With r2SCAN+rVV10, we obtain for Tl₃Pt₂Pd (#65) a crystallographic density D_x of 14.36 g/cm³, a ΔE vs. competing phases of 8 meV per atom, a cohesive energy (E_coh) of 4.14 eV per atom and a total DOS at the Fermi energy of 0.33 per eV per atom.

With r2SCAN, we obtain for Cr₂RbOSe₂ (#123) a crystallographic density D_x of 4.93 g/cm³, a ΔE vs. competing phases of 17 meV per atom, a cohesive energy (E_coh) of 3.99 eV per atom and a total DOS at the Fermi energy of 0.44 per eV per atom.

With r2SCAN, we obtain for Ca2Au3Zn14 (R3m) a crystallographic density D_x of 8.49 g/cm³, a ΔE vs. competing phases of -3 meV per atom, a cohesive energy (E_coh) of 2.15 eV per atom and a total DOS at the Fermi energy of 0.29 per eV per atom.

Experiment gives HfAl3 (I4/mmm) a density of 6.31 g/cm³ (X-ray). Calculations on L12 hafnium trialuminide with PBEsol yield a crystallographic density D_x of 6.461 g/cm³, an average nearest-neighbor distance of 2.867 Å, a lattice parameter a of 4.055 Å and an average Al-site bond length (12 nearest neighbors) of 2.867 Å.

With r2SCAN+rVV10, we obtain for Cd₂SrI₆ (#162) a crystallographic density D_x of 5.03 g/cm³, a ΔE vs. competing phases of 51 meV per atom and a cohesive energy (E_coh) of 2.55 eV per atom.

Calculations on LiCaCu2P2 (P-3m1) with r2SCAN yield a crystallographic density D_x of 4.26 g/cm³, a cohesive energy (E_coh) of 3.77 eV per atom and a total DOS at the Fermi energy of 0.428 per eV per atom.

With PBEsol, we obtain for InPd₂Au (#164) a crystallographic density D_x of 13.02 g/cm³, an average nearest-neighbor distance of 2.739 Å, a lattice parameter a of 3.000 Å, a c-axis lattice parameter of 8.584 Å and an average Pd-site bond length (12 nearest neighbors) of 2.879 Å.

Calculations on Ni₃CoCaB (#191) with r2SCAN yield a crystallographic density D_x of 6.32 g/cm³, a ΔE vs. competing phases of 51 meV per atom, a cohesive energy (E_coh) of 4.71 eV per atom and a total DOS at the Fermi energy of 0.42 per eV per atom.

With r2SCAN+U, we obtain for VOsF₈ (#12) a crystallographic density D_x of 4.48 g/cm³.

With r2SCAN, we obtain for Cs2PbF6 (P63mc) a crystallographic density D_x of 5.21 g/cm³ and a cohesive energy (E_coh) of 3.69 eV per atom.

With r2SCAN, we obtain for CaAg2S2 (P-3m1) a crystallographic density D_x of 5.13 g/cm³ and a ΔE vs. competing phases of 22 meV per atom.

With r2SCAN, we obtain for NiYC₂ (#38) a crystallographic density D_x of 5.88 g/cm³, a cohesive energy (E_coh) of 6.44 eV per atom and a total DOS at the Fermi energy of 0.269 per eV per atom.

With r2SCAN, we obtain for iron thiosilicate (#227) a crystallographic density D_x of 3.65 g/cm³, a ΔE vs. competing phases of 93 meV per atom and a cohesive energy (E_coh) of 4.23 eV per atom.

Calculations on Cs2CaSnCl6 (Fm-3m) with r2SCAN+rVV10 yield a crystallographic density D_x of 3.25 g/cm³, a ΔE vs. competing phases of 30 meV per atom and a cohesive energy (E_coh) of 3.69 eV per atom.

With r2SCAN+rVV10, we obtain for KCs₂Sb (#225) a crystallographic density D_x of 3.88 g/cm³, a ΔE vs. competing phases of 120 meV per atom and a cohesive energy (E_coh) of 1.78 eV per atom.

With r2SCAN, we obtain for barium cobalt niobate (#164) a crystallographic density D_x of 6.48 g/cm³, a ΔE vs. competing phases of -38 meV per atom and a cohesive energy (E_coh) of 6.24 eV per atom.